First-principles data

strontium tetraborate (SrB₄O₇) [Pmn2₁] by r2SCAN => frequency of the highest phonon mode 1348 cm-1, highest zone-center longitudinal optical phonon frequency 1348 cm-1, first moment of the normalized phonon density of states 645 cm-1, Debye characteristic temperature from the first moment of the phonon spectrum 1237 K, width of the largest phonon bandgap 0 cm-1, zero-point vibrational energy 119.9 meV/atom
SrGeOS [Pbcm] by r2SCAN => frequency of the highest phonon mode 647 cm-1, highest zone-center longitudinal optical phonon frequency 647 cm-1, first moment of the normalized phonon density of states 226 cm-1, Debye characteristic temperature from the first moment of the phonon spectrum 433 K, width of the largest phonon bandgap 16 cm-1, zero-point vibrational energy 41.9 meV/atom
Rb₂KTl₃Cl₆ [C2/m] by r2SCAN+rVV10 => frequency of the highest phonon mode 188 cm-1, highest zone-center longitudinal optical phonon frequency 188 cm-1, first moment of the normalized phonon density of states 89 cm-1, Debye characteristic temperature from the first moment of the phonon spectrum 172 K, width of the largest phonon bandgap 0 cm-1, zero-point vibrational energy 16.6 meV/atom
ThRhGa [P-62m] by r2SCAN => frequency of the highest phonon mode 210 cm-1, first moment of the normalized phonon density of states 115 cm-1, Debye characteristic temperature from the first moment of the phonon spectrum 221 K, width of the largest phonon bandgap 20 cm-1, zero-point vibrational energy 21.4 meV/atom, heat capacity per unit mass at constant volume and 298 K 0.180 J/(g K)
Cr₂MoO₆ [P4₂/mnm] by r2SCAN+U => frequency of the highest phonon mode 811 cm-1, first moment of the normalized phonon density of states 410 cm-1, Debye characteristic temperature from the first moment of the phonon spectrum 787 K, width of the largest phonon bandgap 31 cm-1, zero-point vibrational energy 76.3 meV/atom, heat capacity per unit mass at constant volume and 298 K 0.545 J/(g K)
sodium manganese silicate (Na₂MnSiO₄) [Pc] by r2SCAN+U => frequency of the highest phonon mode 978 cm-1, highest zone-center longitudinal optical phonon frequency 975 cm-1, first moment of the normalized phonon density of states 381 cm-1, Debye characteristic temperature from the first moment of the phonon spectrum 730 K, width of the largest phonon bandgap 264 cm-1, zero-point vibrational energy 70.8 meV/atom
barium zinc pyrovanadate (BaZnV₂O₇) [P2₁/c] by r2SCAN => frequency of the highest phonon mode 990 cm-1, highest zone-center longitudinal optical phonon frequency 990 cm-1, first moment of the normalized phonon density of states 370 cm-1, Debye characteristic temperature from the first moment of the phonon spectrum 709 K, width of the largest phonon bandgap 176 cm-1, zero-point vibrational energy 68.7 meV/atom
copper aluminate (CuAl₂O₄) [Cm] by r2SCAN (remark: may be too low, without LO-TO splitting) => frequency of the highest phonon mode 770 cm-1
Sr2GdNbO6 [P21/c] by r2SCAN => frequency of the highest phonon mode 770 cm-1, first moment of the normalized phonon density of states 290 cm-1, Debye characteristic temperature from the first moment of the phonon spectrum 556 K, width of the largest phonon bandgap 140 cm-1, zero-point vibrational energy 53.9 meV/atom, heat capacity per unit mass at constant volume and 298 K 0.396 J/(g K)
Cu₂PdO₄ [P-1] by r2SCAN (remark: may be too low, without LO-TO splitting) => frequency of the highest phonon mode 617 cm-1
CaS₃O₁₀ [P2₁/c] by r2SCAN => frequency of the highest phonon mode 1429 cm-1, highest zone-center longitudinal optical phonon frequency 1429 cm-1, first moment of the normalized phonon density of states 524 cm-1, Debye characteristic temperature from the first moment of the phonon spectrum 1006 K, width of the largest phonon bandgap 211 cm-1, zero-point vibrational energy 97.5 meV/atom
C₄H₁₂Cl₂FeO₄ [P2₁/c] by r2SCAN+rVV10 => frequency of the highest phonon mode 3506 cm-1, highest zone-center longitudinal optical phonon frequency 3506 cm-1, first moment of the normalized phonon density of states 1130 cm-1, Debye characteristic temperature from the first moment of the phonon spectrum 2168 K, width of the largest phonon bandgap 1375 cm-1, zero-point vibrational energy 210.2 meV/atom
ZnAl4As4Se [R3m] by r2SCAN => frequency of the highest phonon mode 397 cm-1, highest zone-center longitudinal optical phonon frequency 397 cm-1, first moment of the normalized phonon density of states 223 cm-1, Debye characteristic temperature from the first moment of the phonon spectrum 427 K, width of the largest phonon bandgap 68 cm-1, zero-point vibrational energy 41.4 meV/atom
ordered GeSe₀.₅S₀.₅ [Pmc2₁] by r2SCAN+rVV10 => frequency of the highest phonon mode 323 cm-1, highest zone-center longitudinal optical phonon frequency 323 cm-1, first moment of the normalized phonon density of states 157 cm-1, Debye characteristic temperature from the first moment of the phonon spectrum 302 K, width of the largest phonon bandgap 32 cm-1, zero-point vibrational energy 29.3 meV/atom
AgMgRhF₆ [P-31c] by r2SCAN => frequency of the highest phonon mode 571 cm-1, first moment of the normalized phonon density of states 284 cm-1, Debye characteristic temperature from the first moment of the phonon spectrum 544 K, width of the largest phonon bandgap 47 cm-1, zero-point vibrational energy 52.7 meV/atom, heat capacity per unit mass at constant volume and 298 K 0.535 J/(g K)
NiCoGaO₄ [P4₁22] by r2SCAN+U => frequency of the highest phonon mode 726 cm-1, first moment of the normalized phonon density of states 407 cm-1, Debye characteristic temperature from the first moment of the phonon spectrum 781 K, width of the largest phonon bandgap 0 cm-1, zero-point vibrational energy 75.7 meV/atom, heat capacity per unit mass at constant volume and 298 K 0.500 J/(g K)
CsRb2PdF5 [P4/mbm] by r2SCAN => frequency of the highest phonon mode 564 cm-1, highest zone-center longitudinal optical phonon frequency 564 cm-1, first moment of the normalized phonon density of states 181 cm-1, Debye characteristic temperature from the first moment of the phonon spectrum 348 K, width of the largest phonon bandgap 220 cm-1, zero-point vibrational energy 33.7 meV/atom
La3AlO [Pm-3m] by r2SCAN+rVV10 => frequency of the highest phonon mode 383 cm-1, first moment of the normalized phonon density of states 162 cm-1, Debye characteristic temperature from the first moment of the phonon spectrum 310 K, width of the largest phonon bandgap 128 cm-1, zero-point vibrational energy 30.1 meV/atom, heat capacity per unit mass at constant volume and 298 K 0.254 J/(g K)
Pb₆MoO₆(BO₃)₂ [Cmcm] by r2SCAN+rVV10 => frequency of the highest phonon mode 1313 cm-1, highest zone-center longitudinal optical phonon frequency 1313 cm-1, first moment of the normalized phonon density of states 354 cm-1, Debye characteristic temperature from the first moment of the phonon spectrum 678 K, width of the largest phonon bandgap 259 cm-1, zero-point vibrational energy 65.8 meV/atom
WMo3Se2S6 [P-6m2] by r2SCAN+rVV10 => frequency of the highest phonon mode 467 cm-1, first moment of the normalized phonon density of states 269 cm-1, Debye characteristic temperature from the first moment of the phonon spectrum 517 K, width of the largest phonon bandgap 35 cm-1, zero-point vibrational energy 50.1 meV/atom, heat capacity per unit mass at constant volume and 298 K 0.312 J/(g K)
ordered ZnSe₀.₇₅S₀.₂₅ [P-43m] by r2SCAN => frequency of the highest phonon mode 308 cm-1, highest zone-center longitudinal optical phonon frequency 305 cm-1, first moment of the normalized phonon density of states 168 cm-1, Debye characteristic temperature from the first moment of the phonon spectrum 322 K, width of the largest phonon bandgap 41 cm-1, zero-point vibrational energy 31.2 meV/atom
C₈H₂₂Al₂F₂N₂O₈P₂ [P-1] by r2SCAN+rVV10 => frequency of the highest phonon mode 3148 cm-1, first moment of the normalized phonon density of states 1135 cm-1, Debye characteristic temperature from the first moment of the phonon spectrum 2177 K, width of the largest phonon bandgap 1355 cm-1, zero-point vibrational energy 211.1 meV/atom, heat capacity per unit mass at constant volume and 298 K 1.05 J/(g K)
RhS₂O₆F₂ [P-1] by r2SCAN+rVV10 => frequency of the highest phonon mode 1351 cm-1, highest zone-center longitudinal optical phonon frequency 1351 cm-1, first moment of the normalized phonon density of states 489 cm-1, Debye characteristic temperature from the first moment of the phonon spectrum 939 K, width of the largest phonon bandgap 189 cm-1, zero-point vibrational energy 91.0 meV/atom
C₁₃H₉CoNO₅ [C2/c] by r2SCAN+rVV10 => frequency of the highest phonon mode 3268 cm-1, first moment of the normalized phonon density of states 1028 cm-1, Debye characteristic temperature from the first moment of the phonon spectrum 1972 K, width of the largest phonon bandgap 1521 cm-1, zero-point vibrational energy 191.1 meV/atom, heat capacity per unit mass at constant volume and 298 K 0.913 J/(g K)
Li₃(TeO₃)(OH) [P2₁/m] by r2SCAN+rVV10 => frequency of the highest phonon mode 3783 cm-1, highest zone-center longitudinal optical phonon frequency 3783 cm-1, first moment of the normalized phonon density of states 520 cm-1, Debye characteristic temperature from the first moment of the phonon spectrum 998 K, width of the largest phonon bandgap 2960 cm-1, zero-point vibrational energy 96.8 meV/atom
RbCr₅S₈ [C2/m] by r2SCAN => frequency of the highest phonon mode 388 cm-1, highest zone-center longitudinal optical phonon frequency 383 cm-1, first moment of the normalized phonon density of states 239 cm-1, Debye characteristic temperature from the first moment of the phonon spectrum 458 K, width of the largest phonon bandgap 0 cm-1, zero-point vibrational energy 44.4 meV/atom
TiOBr [Pmmn] by r2SCAN+U+rVV10 => frequency of the highest phonon mode 749 cm-1, highest zone-center longitudinal optical phonon frequency 704 cm-1, first moment of the normalized phonon density of states 267 cm-1, Debye characteristic temperature from the first moment of the phonon spectrum 513 K, width of the largest phonon bandgap 0 cm-1, zero-point vibrational energy 49.7 meV/atom
C₂H₈Br₃CuNO [P-1] by r2SCAN+rVV10 => frequency of the highest phonon mode 3533 cm-1, highest zone-center longitudinal optical phonon frequency 3533 cm-1, first moment of the normalized phonon density of states 1066 cm-1, Debye characteristic temperature from the first moment of the phonon spectrum 2045 K, width of the largest phonon bandgap 1332 cm-1, zero-point vibrational energy 198.3 meV/atom
CaGa₂P₂ [P6₃/mmc] by r2SCAN => frequency of the highest phonon mode 361 cm-1, highest zone-center longitudinal optical phonon frequency 361 cm-1, first moment of the normalized phonon density of states 211 cm-1, Debye characteristic temperature from the first moment of the phonon spectrum 405 K, width of the largest phonon bandgap 0 cm-1, zero-point vibrational energy 39.2 meV/atom
LaCoIrO₆ [P312] by r2SCAN+U => frequency of the highest phonon mode 740 cm-1, first moment of the normalized phonon density of states 370 cm-1, Debye characteristic temperature from the first moment of the phonon spectrum 710 K, width of the largest phonon bandgap 114 cm-1, zero-point vibrational energy 68.8 meV/atom, heat capacity per unit mass at constant volume and 298 K 0.346 J/(g K)
C4H9NaO7 [P-1] by r2SCAN+rVV10 => frequency of the highest phonon mode 3663 cm-1, highest zone-center longitudinal optical phonon frequency 3663 cm-1, first moment of the normalized phonon density of states 1042 cm-1, Debye characteristic temperature from the first moment of the phonon spectrum 1999 K, width of the largest phonon bandgap 863 cm-1, zero-point vibrational energy 193.8 meV/atom
CaVP₂O₇ [P-1] by r2SCAN+U => frequency of the highest phonon mode 1231 cm-1, highest zone-center longitudinal optical phonon frequency 1231 cm-1, first moment of the normalized phonon density of states 491 cm-1, Debye characteristic temperature from the first moment of the phonon spectrum 942 K, width of the largest phonon bandgap 181 cm-1, zero-point vibrational energy 91.3 meV/atom